Simulation summary

AlPtBa in P4/nmm was studied in r²SCAN+rVV10, where its ε2 at 0.5 eV excluding the intraband (Drude) term equals 33, its ε2 at 0.75 eV excluding the intraband (Drude) term equals 28, its ε2 at 1 eV excluding the intraband (Drude) term equals 21, its ε2 at 1.25 eV excluding the intraband (Drude) term equals 19, its ε2 at 1.5 eV excluding the intraband (Drude) term equals 18 and its ε2 at 2 eV excluding the intraband (Drude) term equals 16. Within LDA, Ge2Sn4SiC in Amm2 (+0.8% uniaxial strain along [100]) is found to have a density of states N(E) averaged over approximately EF ± 0.2 eV of 0.160 states/eV per atom, an energy difference ΔE with respect to the unstrained lattice of 0.431 meV/atom and a stress along the uniaxial loading direction (positive for tension) of 0.731 GPa. the largely disordered Lu3Ru/a-HfO2 interface was studied in r²SCAN with HSE06 band edges (remark: a learned potential made the glass; doubtful), where its φBp equals 4.683 eV. Within r2SCAN, NiY2Si3 in Fmmm is found to have an elastic tensor component C44 of 71.6 GPa, an elastic tensor component C55 of 89.4 GPa and an elastic tensor component C66 of 71.6 GPa. CoSbP in Pbca was studied in r2SCAN, where its Co 3d orbital occupancy per atom equals 8.0, its occupied Co 3d band center relative to the valence band maximum equals -1.96 eV, its Sb 5s orbital occupancy per atom equals 1.7, its occupied Sb 5s band center relative to the valence band maximum equals -9.11 eV, its Sb 5p orbital occupancy per atom equals 3.2 and its occupied Sb 5p band center relative to the valence band maximum equals -3.42 eV. Within r2SCAN, TiCuO3 in P-1 is found to have an elastic tensor component C45 of 17.6 GPa, an elastic tensor component C46 of 3.9 GPa and an elastic tensor component C56 of 5.7 GPa. MnGeOTe in P2_1/m was studied in r2SCAN, where its Mn spin moment magnitude (with SOC) equals 4.24 Bohr magnetons. Within r2SCAN, SnCu2CaS4 in I-42m is found to have a Cu 3d orbital occupancy per atom of 9.8, an occupied Cu 3d band center relative to the valence band maximum of -1.58 eV, a Sn 5s orbital occupancy per atom of 1.2, an occupied Sn 5s band center relative to the valence band maximum of -9.12 eV, a Sn 5p orbital occupancy per atom of 2.0 and a S 3p orbital occupancy per atom of 4.9. K2CdSe2O6 in R-3m was studied in r2SCAN, where its ΔEf equals -1.41 eV atom⁻¹. Within HSE06, C15H16N4O2 in Cc is found to have a theoretical Eg^dir of 4.61 eV and a theoretical fundamental gap including spin–orbit effects of 4.58 eV. Cu2YbEuSb2 in P-3m1 was studied in r2SCAN, where its Eu atomic magnetic moment μ(Eu) equals 6.90 Bohr magnetons and its Yb atomic magnetic moment μ(Yb) equals -0.06 Bohr magnetons. SnFe3Li2O8 in Cc was studied in r²SCAN+U, where its √⟨u²⟩ per Cartesian component for Li at 298 K equals 0.102 angstrom, its √⟨u²⟩ per Cartesian component for Fe at 298 K equals 0.069 angstrom, its √⟨u²⟩ per Cartesian component for Sn at 298 K equals 0.060 angstrom and its √⟨u²⟩ per Cartesian component for O at 298 K equals 0.075 angstrom. Hole-type charge carriers in Ca5As4 in Cmce was studied in r²SCAN with spin–orbit coupling (remark: The undoped crystal's own electrons and holes change the coefficient by 10 μV/K or more up to 10¹⁹ per cm³ at 600 K and up to 10²⁰ at 900 K, and the second set's often at heavier doping and lower temperature too. Those values, of which some even have their sign reversed, hang on the gap, and on giving electrons and holes the same relaxation time. r2SCAN usually makes a gap too narrow. HSE06 gives these bands a gap of 0.80 eV), where its Seebeck coefficient S at T = 600 K and doping concentration 1e+18 cm⁻³ equals 60 μV K⁻¹, its Seebeck coefficient S at T = 600 K and doping concentration 1e+19 cm⁻³ equals 322 μV K⁻¹, its Seebeck coefficient S at T = 600 K and doping concentration 1e+20 cm⁻³ equals 181 μV K⁻¹ and its Seebeck coefficient S at T = 600 K and doping concentration 1e+21 cm⁻³ equals 54 μV K⁻¹. PtCr2Te6 in P-31m was studied in r²SCAN+rVV10, where its modulus of rigidity equals 12.8 GPa, its modulus of elasticity equals 34.6 GPa, its ν equals 0.35, its density ρ equals 7.54 g/cm^3, its bulk modulus B equals 35.1 GPa and its universal anisotropy factor AU equals 2.2. Within r2SCAN, Hg5MgS2Te4 in P3m1 is found to have an elastic tensor component C44 of 11.27 GPa, a νH of 0.360, a longitudinal wave velocity of the polycrystalline aggregate of 2.957 km s⁻¹, a vt (polycrystal) of 1.383 km s⁻¹ and an elastic-constant Debye temperature TD of 146.1 K. Within HISS, Ga2NSb in P3m1 is found to have a density of states N(E) averaged over approximately EF ± 0.4 eV of 0.211 states/eV per atom. Within r²SCAN shifted to the HSE06 gap, ScBaBS4 in P2_1/m is found to have a long-wavelength index of refraction of 2.42, an electronic contribution to the dielectric constant of 5.84, an index of refraction at 589 nm of 2.56, a long-wavelength Δn of 0.082, a birefringence at a wavelength of 589 nm of 0.109 and a threshold energy for direct absorption of 1 per micrometer of 2.86 eV. An oxygen–silicon divacancy (V(O)–V(Si)) in alpha-quartz SiO2 was studied in HSE06 (remark: a lower state of v_O–v_Si(+2) may be missing; v_O–v_Si(+2) may not be converged; shallow levels aren't counted), where its highest charge state in which the defect is stable equals 2 e. Within r²SCAN+rVV10, PtSeS in P2_1/m (600 K) is found to have a κL along a of 1.4 W/m-K, a b-axis lattice thermal conductivity of 36 W/m-K and a κL,c of 31 W/m-K. Within HSE06, LuNa3Br6 in P-31c is found to have a theoretical Eg^dir of 5.83 eV, a theoretical fundamental gap including spin–orbit effects of 5.65 eV and a theoretical lowest direct energy gap with spin–orbit effects of 5.65 eV. Within r²SCAN+rVV10, C12H14N4O4Zn in C2/c is found to have a zinc electric field gradient (Vzz) of 2.18 ×10²¹ V/m², an EFG asymmetry parameter η at the Zn site of 0.19, an absolute value of the nuclear quadrupole coupling constant of zinc of 6.43 MHz and a highest NQR transition frequency for Zn of 1.92 MHz. Within r2SCAN, AgCu2 in I4/mmm is found to have an unscreened free-electron (Drude) plasma energy of 8.65 eV, a lowest of the three principal unscreened plasma energies of 8.16 eV, a −ε1/ε2 at 633 nm of 2.2, a solar absorptivity of the opaque material of 17 %, a VLT (10 nm film) of 43 % and an energy width ΔE of the hyperbolic window of 0.00 eV. CuTmSe2 in P3m1 was studied in r²SCAN+rVV10, where its ΔEf equals -1.41 eV atom⁻¹. HfRu2Cu in P4/mmm (at 12 GPa) was studied in HSE06, where its density of states N(E) averaged over approximately EF ± 0.2 eV equals 0.592 states/eV per atom.